{"compound": "LaCuRhGe2", "space_group": "I-4m2", "method": "PET-OMAD-S (machine-learned potential)", "unit-cell volume [Å³]": 179.9, "number of atoms in the cell": 10}
{"compound": "HfMoSe2Te2", "space_group": "P3m1", "method": "LDA", "volume of the conventional unit cell (6 atoms) [Å³]": 139.1}
{"compound": "Ca2FeAl2Si4BO16", "space_group": "P-1", "method": "r2SCAN+U", "unit cell volume [Å³]": 561.1, "number of atoms in the cell": 52, "volume per atom [Å³]": 10.79}
{"compound": "HgBe3Te4", "space_group": "I-42m", "method": "r²SCAN", "unit cell volume (Z = 2) [Å³]": 405.9}
{"compound": "CaFeOS", "space_group": "Cmcm", "method": "GGA-PBE", "cell volume (Z = 4) [Å³]": 258.6}
{"compound": "PtAl4Si", "space_group": "P4/mmm", "method": "PET-OMat-S (machine-learned potential)", "unit cell volume [Å³]": 106.0, "number of atoms in the cell": 6}
{"compound": "Pb2ZrTiO6 (PZT 50/50)", "space_group": "Cc", "method": "r²SCAN", "cell volume (80 atoms) [Å³]": 1094, "volume per atom [Å³]": 13.68}
{"compound": "BaRu3Ge2", "space_group": "P6/mmm", "method": "r²SCAN", "conventional cell volume [Å³]": 111.4, "number of atoms in the cell": 6, "volume per atom [Å³]": 18.56}
{"compound": "Ga4SnAs2Se", "space_group": "I-42m", "method": "PET-MAD-S 1.6 (machine-learned potential)", "cell volume [Å³]": 398.3, "number of atoms in the cell": 16}
{"compound": "BaLa2Ru6Sb6", "space_group": "Fmmm", "method": "GGA-PBEsol", "remark": "doubtful: it relaxed to a cell whose proportions differ from the given one's by over 8%", "cell volume (Z = 4) [Å³]": 1320}
{"compound": "LaZnSi", "space_group": "P63/mmc", "method": "MS-PBEl", "volume of the unit cell (6 atoms) [Å³]": 134.7}
{"compound": "CdBe4S2Se3", "space_group": "Imm2", "method": "r2SCAN0", "unit cell volume [Å³]": 356.3, "number of formula units Z": 2, "volume per atom [Å³]": 17.82}
{"compound": "PbSn2Zn2Te5", "space_group": "I4mm", "method": "PET-OMat-S (machine-learned potential)", "conventional cell volume [Å³]": 605.7, "number of atoms in the cell": 20}
{"compound": "TaAu2Cu", "space_group": "P4/mmm", "method": "GGA-PBEsol", "cell volume V (Z = 1) [Å³]": 62.25}
{"compound": "SrRh2Zn", "space_group": "R-3m", "method": "HSE", "unit-cell volume (hexagonal axes, Z = 3) [Å³]": 266.2}
{"compound": "CdIn2SiP4", "space_group": "I-42m", "method": "r2SCAN+rVV10", "volume of the unit cell (Z = 2) [Å³]": 371.4}
{"compound": "Li2BeGeSe4", "space_group": "I-4", "method": "HSE", "volume of the unit cell (Z = 2) [Å³]": 344.5}
{"compound": "MgTa2Mn", "space_group": "P4/mmm", "method": "r²SCAN", "unit cell volume (Z = 3) [Å³]": 202.0}
{"compound": "ScZrMnCo3", "space_group": "R3m", "method": "r²SCAN", "cell volume (hexagonal axes) [Å³]": 256.5, "number of formula units Z": 3}
{"compound": "Li3Ta2NbCo3Al3", "space_group": "Imm2", "method": "r²SCAN", "unit-cell volume (24 atoms) [Å³]": 309.2, "volume per atom [Å³]": 12.88}
{"compound": "CdGaSbS", "space_group": "R3m", "method": "HSE", "cell volume V (hexagonal axes, 12 atoms) [Å³]": 327.3, "volume per atom [Å³]": 27.28}
{"compound": "Mg2InB2", "space_group": "P63/mmc", "method": "r²SCAN", "cell volume V (10 atoms) [Å³]": 144.5}
{"compound": "CrCuSeTe", "space_group": "P3m1", "method": "GGA-PBEsol", "volume of the unit cell (Z = 1) [Å³]": 74.72}
{"compound": "PtZnSn", "space_group": "F-43m", "method": "r²SCAN", "unit cell volume [Å³]": 234.2, "number of formula units Z": 4}